Calculated properties

Crystal, Space group, Functional, Result
InGaSb2, P3m1, PET-OMat-S (machine-learned potential), volume of the conventional unit cell 133.5 Å³; number of atoms in the cell 4
orthorhombic tridymite (SiO2), "C2221, no. 20", GGA-PBE, volume of the conventional unit cell 377.3 Å³; number of formula units Z 8
La2O2Se, "P-3m1, no. 164", r²SCAN, volume of the conventional unit cell 104.0 Å³; number of atoms in the cell 5
Rb2TaSBr5, "I4mm, no. 107", r2SCAN+rVV10, volume of the conventional unit cell (Z = 2) 560.9 Å³